With r²SCAN, we obtain for Sc_Pt in Cr3Si-type Nb3Pt (1/8 substitution) a lattice constant a of 5.189 Å, a mean distance from the doped site to its 12 nearest neighbours of 2.926 Å and a change in volume per atom of 1.194 %. With r²SCAN, we obtain for 1T-PtTe2 (under biaxial strain of +1% in the (0001) plane) a lattice constant a of 4.087 Å, a density of 9.594 g/cm³, a mean distance to the nearest neighbour of 2.717 Å, a shortest distance from Te to its first shell of neighbours of 2.717 Å, a longest distance from Te to its first shell of neighbours of 2.717 Å and a strain normal to the (0001) plane of -1.691 %. In experiments on unstrained PtTe2 (CdI2 type, P-3m1), a = 4.023, c = 5.22 Å (single crystal). In experiments on unstrained PtTe2 (moncheite, P-3m1), the density is 10.16 g/cm³.